Crystal  Space group  Case  Functional  Remark  Result
Hg2GePbP4  I-4  -  r2SCAN  -  ρ 6.777 g/cm3; mean nearest-neighbor separation 2.435 Å; lattice parameter a 5.856 Å; unit cell dimension c 11.50 Å; average distance from the Hg site to its 4 nearest neighbors 2.566 Å
LaAu3O6  C2/c  -  r2SCAN  -  ρ 9.40 g/cm3; atomisation energy per atom 4.26 eV/atom
La7B  P2_1/m, #11  -  r2SCAN  -  ρ 5.95 g/cm3; atomisation energy per atom 4.32 eV/atom; total DOS at the Fermi energy 0.95 per eV per atom
a-Ti0.62Ge0.27Zr0.11O2  -  -  r2SCAN+rVV10  a learned potential made the glass  mass density 4.26 g/cm3
amorphous Bi2O3-doped TiO2 (19.8 mol% Bi2O3)  -  -  r2SCAN+rVV10  a learned potential made the glass  mass density 5.91 g/cm3
Sc6TiSe8  Fm-3m, #225  -  r2SCAN  -  ρ 4.95 g/cm3
Cu23BeAl8  Fm-3m, #225  -  r2SCAN  -  ρ 7.30 g/cm3; atomisation energy per atom 4.00 eV/atom; total DOS at the Fermi energy 0.24 per eV per atom
TaCoIrAl5  P2, #3  atomic ordering with P2 symmetry  r2SCAN  -  ρ 8.172 g/cm3; mean nearest-neighbor separation 2.580 Å; lattice parameter a 5.332 Å; b 8.208 Å; unit cell dimension c 8.268 Å; β angle of the conventional unit cell 107.2 degrees
CuAu8In7Se16  P2, #3  -  r2SCAN  -  ρ 6.81 g/cm3; energy above the lowest-energy combination of other phases 52 meV/atom; atomisation energy per atom 3.16 eV/atom
DySiO  R-3m, #166  -  r2SCAN  -  ρ 6.67 g/cm3; energy above the lowest-energy combination of other phases -8 meV/atom
V4Al5  C2/m, #12  -  r2SCAN  -  ρ 4.24 g/cm3; atomisation energy per atom 4.35 eV/atom; total DOS at the Fermi energy 0.38 per eV per atom
Ca28P5Ti16Zr51 metallic glass  -  -  r2SCAN  a learned potential made the glass; the alloy has partly unmixed  mass density 4.20 g/cm3